| Formula | Symmetry | Case | Method | Electron work function [eV] |
|---|---|---|---|---|
| Co6GaMn5 | P-3m1, No. 164 | (01-12) slab | DFT-r2SCAN | 4.07 |
| Fe2GaIr | F-43m, No. 216 | (110) slab | r2SCAN+rVV10 | 4.87 |
| InNb5 | P4/mmm, No. 123 | (101) slab, film thickness 9.6 Å | DFT (LDA) | 3.86 |
| NdRhSi3 | I4mm, No. 107 | (101) slab, outermost layer Nd, subsurface Si | DFT-r2SCAN | 2.30 |
| Co3Cu2Ho | P6/mmm, No. 191 | (10-11) slab, outermost layer Cu, subsurface Co | DFT-r2SCAN | 4.18 |